Simulation summary

According to r²SCAN, Ga2ZnAu6 [#12] has a total DOS at the Fermi energy calculated with SOC of 0.28 per eV per atom.
At the r²SCAN level, Tc2TaO9 [#164] shows a density ρ of 5.75 g/cc, a ΔE vs. competing phases of 1248 meV atom⁻¹, a crystal binding energy relative to isolated atoms of 4.47 eV per atom and a density of states at the Fermi energy of 0.29 per eV per atom.
At the r2SCAN+rVV10 shifted to the HSE06 gap level, PbCaSrCl6 [#102] shows a static index of refraction (electronic only) of 1.76, an optical dielectric constant of 3.09, a n(589 nm) of 1.79, an optical anisotropy Δn in the long-wavelength limit of 0.042, a birefringence at a wavelength of 589 nm of 0.044 and an Abbe number Vd of 30.
According to r²SCAN, TbBS3 [#33] has a C44 of 42.8 GPa, a C55 of 41.5 GPa and a C66 of 38.0 GPa.
At the r²SCAN level, CsPdCu4AuP2 [P4/mmm] shows a shear modulus μ of 23 GPa and an elastic modulus of 61 GPa.
At the r²SCAN level, (NH4)2Ge7O15 [C2/c] shows a distance to the convex hull of 2 meV atom⁻¹, a crystal binding energy relative to isolated atoms of 4.44 eV per atom and a density ρ of 3.70 g/cc.
At the r²SCAN level, V3C2As [#194] shows a perceptual lightness L* of 76, a CIE a* of 9, a yellowness (b*) of 6 and a C* value in CIELAB color space of 10.
According to HSE, Cu2MnTi3P6O24 [#1] has a calculated VBM–CBM gap of 0.0 eV.